Simulation summary

Formula	Space group	Functional	E_hull [meV atom⁻¹]	Electronic density of states at the Fermi level N(E_F) [per eV per atom]	Unrenormalized Sommerfeld coefficient γ_0 [mJ/(mol K²)]	Calculated density [g/cc]
Cu2V6O15	P-1	r2SCAN+U	15	0.14	7.4	4.19